Calculated properties

Task: estimate the DFT (r2SCAN) result for TaIr₇ [Fm-3m].
Answer: phonon entropy at 50 K 23.2 J/(mol K), phonon entropy at 100 K 95.2 J/(mol K), phonon entropy at 200 K 209.6 J/(mol K), phonon entropy at 298 K 284.8 J/(mol K), phonon entropy at 600 K 421.6 J/(mol K) and phonon entropy at 1000 K 522.4 J/(mol K)

Q: What does DFT (r2SCAN) give for Y₅Zr [Cm]?
A: The E_above_hull is 69 meV/atom, the cohesive energy per atom is 4.31 eV per atom, the Fermi-level density of states is 0.88 per eV per atom, the bare electronic specific heat coefficient γ is 12.48 mJ/(mol K²) and the mass density is 4.71 g/cc.

In the lab, CuAu (CuAu I, P4/mmm) shows a formation enthalpy of -17.9 kJ/mol (298 K). In the lab, CuAu (tetra-auricupride, P4/mmm) shows a density of 15.03 g/cm³.
Task: estimate the DFT (r2SCAN) result for CuAu [Imma].
Answer: E_above_hull 0.0 meV/atom, cohesive energy per atom 3.71 eV per atom, Fermi-level density of states 0.26 per eV per atom, bare electronic specific heat coefficient γ 1.22 mJ/(mol K²), mass density 14.87 g/cc and formation enthalpy with spin-orbit coupling -0.066 eV per atom

Task: estimate the PET-OMAD-S (machine-learned potential) result for GaAlO₃ [R3c].
Answer: minimum optical phonon frequency ω_min at the Γ point (imaginary modes negative) 192.0 cm-1, average linear thermal expansion coefficient at 300 K 6.643 ppm/°C, Grüneisen parameter at 300 K 1.386, C_p(300 K) 88.95 J/(mol K) and 298.15 K entropy 69.15 J/(mol K)

Task: estimate the PBEsol+DMFT result for Co2Ag3Cu3 [Amm2].
Answer: coefficient of the T-linear term in the electronic heat capacity 110.72 mJ/(mol K²)

Task: estimate the r2SCAN, harmonic, at constant volume result for Ti₂Fe₂Ir₂ZnSi [P-4m2].
Answer: harmonic vibrational heat capacity at 298 K calculated with r2SCAN 179.2 J/(mol K)

Task: estimate the PET-MAD, harmonic, on a structure that the potential relaxed and DFT didn't result for AlB₈ [P-1].
Answer: first phononic band gap edge ratio from a machine-learned interatomic potential (upper/lower, 1 when there is no gap) 1.01, ZPE (MLIP) 108.1 meV/atom and harmonic lattice entropy at 298 K from ML force field phonons 78.3 J/(mol K)

Task: estimate the DFT (r2SCAN) result for LiEuPS₄ [I4₁/acd].
Answer: isochoric heat capacity C_V at T = 50 K 44.8 J/(mol K), isochoric heat capacity C_V at T = 100 K 85.4 J/(mol K), isochoric heat capacity C_V at T = 200 K 130.2 J/(mol K), isochoric heat capacity C_V at T = 298 K 149.8 J/(mol K), isochoric heat capacity C_V at T = 600 K 167.3 J/(mol K) and isochoric heat capacity C_V at T = 1000 K 172.2 J/(mol K)

Q: What does DFT (r2SCAN) give for SrNiGe₃ [I4mm]?
A: The E_above_hull is 0.0 meV/atom, the cohesive energy per atom is 4.08 eV per atom, the Fermi-level density of states is 0.34 per eV per atom, the bare electronic specific heat coefficient γ is 4.00 mJ/(mol K²) and the mass density is 6.37 g/cc.

Q: What does DFT (r2SCAN) give for La₄PdIn [F-43m]?
A: The E_above_hull is 17 meV/atom, the cohesive energy per atom is 4.23 eV per atom, the Fermi-level density of states is 0.96 per eV per atom, the bare electronic specific heat coefficient γ is 13.62 mJ/(mol K²) and the mass density is 6.85 g/cc.

Task: estimate the DFT (r2SCAN) result for Ru₂WAl [Fm-3m].
Answer: E_above_hull 99 meV/atom, cohesive energy per atom 6.40 eV per atom, Fermi-level density of states 0.85 per eV per atom, bare electronic specific heat coefficient γ 8.04 mJ/(mol K²), mass density 12.13 g/cc and formation enthalpy with spin-orbit coupling -0.355 eV per atom

Q: What does DFT (r2SCAN) give for Hf2As [Pnma]?
A: The E_above_hull is 37 meV/atom, the cohesive energy per atom is 6.06 eV per atom, the Fermi-level density of states is 0.50 per eV per atom, the bare electronic specific heat coefficient γ is 3.51 mJ/(mol K²), the mass density is 12.41 g/cc and the formation enthalpy with spin-orbit coupling is -0.869 eV per atom.